Simulation summary

MgBeC (P4/nmm) by r2SCAN → cell volume V (Z = 2) 54.36 Å³
cotunnite (PbCl2) (Pnma) by PET-MAD-S 1.6 (machine-learned potential) → cell volume V 321.9 Å³, number of atoms in the cell 12